Calculated properties

Calculations on the (100) face of orthorhombic Ga2InN3 (space group Cmc21) (N-terminated, with Ga beneath) with DFT (r2SCAN) yield an isotropic surface stress f (tensile positive) of -1.9 N/m.
With r2SCAN+rVV10, we obtain for the (010) face of orthorhombic AsS6Sb3 (space group Pmc21) (S-terminated, with Sb, S, S and Sb beneath) an isotropic surface stress f (tensile positive) of 0.6 N/m.
Calculations on the (001) face of tetragonal La3Si2 (space group P4/mbm) (terminated by a half layer of La, with LaSi2 beneath) with DFT (r2SCAN) yield an isotropic surface stress f (tensile positive) of 1.3 N/m.
Calculations on the (010) face of orthorhombic Cr2GaV (space group Ama2) (terminated by a half layer of Ga, with VCr beneath) with DFT (r2SCAN) yield an isotropic surface stress f (tensile positive) of 1.4 N/m.